DFT results

According to r²SCAN, GaFeMn$_4$ (space group Cmmm) has a conventional cell volume of 163.9 Å³ and a number of formula units Z of 2.
At the vdW-DF2 level, Zn$_2$HgCdSe$_4$ (space group P$\bar{4}$2m) shows a conventional cell volume of 233.7 Å³ and a number of formula units Z of 1.
At the PBEsol level, Nb4CN3 (space group P-3m1) shows a conventional cell volume (8 atoms) of 84.36 Å³.
According to PBEsol, cubic PbCsF$_3$ (space group Pm$\bar{3}$m) has a conventional cell volume of 111.2 Å³ and a number of atoms in the cell of 5.
According to PBE, InGe (space group I-4m2) has a conventional cell volume of 94.56 Å³, a number of atoms in the cell of 4 and a volume per atom of 23.64 Å³.
According to vdW-DF-cx, In$_3$Sc$_2$YTe$_6$ (space group C2/m) has a conventional cell volume (Z = 2) of 742.4 Å³.
According to BEEF-vdW, LuBi$_2$O$_4$F (space group C2/m) has a conventional cell volume (16 atoms) of 242.2 Å³.
According to r²SCAN, BAl$_3$P$_3$As (space group Pmm2) has a conventional cell volume (8 atoms) of 149.9 Å³.
According to r2SCAN+U, CuBiO$_2$ (space group P2$_1$/m) has a conventional cell volume of 129.8 Å³ and a number of atoms in the cell of 8.
According to MACE-MPA-0 (machine-learned potential), CeAuSi (space group P63mc) has a conventional cell volume of 131.8 Å³ and a number of formula units Z of 2.
At the OFR2 level, Ir$_4$Ru (space group R$\bar{3}$m) shows a conventional cell volume (hexagonal axes) of 210.0 Å³, a number of atoms in the cell of 15 and a volume per atom of 14.00 Å³.
According to PBEsol, GaAlNb$_6$ (space group Amm2) has a conventional cell volume of 269.9 Å³, a number of formula units Z of 2 and a volume per atom of 16.87 Å³.
According to r²SCAN, Ir$_4$Fe$_5$ (space group R$\bar{3}$m) has a conventional cell volume (hexagonal axes, 27 atoms) of 356.4 Å³.
At the r²SCAN level, TiGeSi (space group Fdd2) shows a conventional cell volume (24 atoms) of 357.4 Å³.
According to PBEsol, Mg$_2$Hg$_2$S$_3$Te (space group P4mm) has a conventional cell volume of 176.3 Å³, a number of atoms in the cell of 8 and a volume per atom of 22.04 Å³.
According to PBEsol, Nb3Si5C8 (space group P3m1) has a conventional cell volume (16 atoms) of 187.7 Å³.
At the PET-MAD-S 1.6 (machine-learned potential) level, BiLi$_3$Te$_4$ (space group I4/mmm) shows a conventional cell volume of 444.2 Å³ and a number of atoms in the cell of 16.
According to PBEsol+U, Cu$_2$Te (space group P4$_3$2$_1$2) has a conventional cell volume (12 atoms) of 227.1 Å³ and a volume per atom of 18.93 Å³.
At the HSE12s level, CoMn$_5$Si$_6$ (space group Immm) (remark: not the ground state; doubtful) shows a conventional cell volume (24 atoms) of 406.9 Å³.
At the BEEF-vdW level, Al$_7$Ag (space group P4/mmm) shows a conventional cell volume (8 atoms) of 133.1 Å³ and a volume per atom of 16.64 Å³.
At the rVV10 level, UO$_2$H$_2$ (space group R$\bar{3}$m) shows a conventional cell volume (hexagonal axes) of 222.8 Å³ and a number of atoms in the cell of 15.
At the r2SCAN+rVV10 level, PbClI (space group P4/nmm) shows a conventional cell volume of 182.1 Å³ and a number of atoms in the cell of 6.
According to rev-vdW-DF2, Ca3In2Al (space group Cmmm) has a conventional cell volume (Z = 2) of 327.8 Å³.
At the r²SCAN level, cooperite (PtS) shows a conventional cell volume (4 atoms) of 74.71 Å³.
At the PET-OMat-S (machine-learned potential) level, In$_2$SrP$_2$ (space group R$\bar{3}$m) shows a conventional cell volume (hexagonal axes, Z = 3) of 403.4 Å³.
According to r²SCAN, Cu$_2$Mg$_3$Ca$_2$ (space group C2/m) has a conventional cell volume (14 atoms) of 318.8 Å³ and a volume per atom of 22.77 Å³.
At the PBEsol level, MoV$_2$O$_8$ (space group P2) (remark: doubtful: it relaxed to a cell whose proportions differ from the given one's by over 8%) shows a conventional cell volume of 141.4 Å³ and a number of formula units Z of 1.
At the PBE level, Os$_7$Hf$_4$Ge$_6$ (space group Im$\bar{3}$m) shows a conventional cell volume (34 atoms) of 548.8 Å³.
According to HSE06, SnSc$_2$ZnN$_4$ (space group I$\bar{4}$) has a conventional cell volume (16 atoms) of 223.2 Å³.
At the LDA level, CaO shows a conventional cell volume (Z = 4) of 105.9 Å³.
According to MACE-MPA-0 (machine-learned potential), Ag$_4$Y$_4$SeS$_3$Te$_4$ (space group Cm) has a conventional cell volume of 850.7 Å³ and a number of atoms in the cell of 32.
According to PET-OMat-S (machine-learned potential), half-Heusler CoZrSb (space group F$\bar{4}$3m) has a conventional cell volume of 226.4 Å³, a number of formula units Z of 4 and a volume per atom of 18.87 Å³.